1. NiHg2S in R3m, no. 160: r2SCAN meta-GGA total spin moment 0.00 μB per formula unit
2. Na4Ni2Sn5O14 in C2: r2SCAN+U total magnetic moment 0.00 μB/formula unit
3. Ba2Ca2Mn3O9 in P3, no. 143: r2SCAN meta-GGA total magnetic moment 0.00 μB per formula unit
4. FeGaCl6 in R3, no. 146: DFT-LDA (remark: doubtful: the run may have ended in a false, metastable or unconverged electronic or spin state; another spin order may be lower) magnetic moment 1.00 μB per formula unit